We ran HSE06 with spin–orbit coupling on holes in the valence band of Cs₃HSe₂O₈ phase III (remark: The holes are so heavy that they may hop rather than move in bands, which the calculation assumes) and found that its Seebeck coefficient at 900 K (doping 1e+18 per cm³) is 882 μV/K, its Seebeck coefficient at 900 K (doping 1e+19 per cm³) is 684 μV/K, its Seebeck coefficient at 900 K (doping 1e+20 per cm³) is 486 μV/K and its Seebeck coefficient at 900 K (doping 1e+21 per cm³) is 288 μV/K.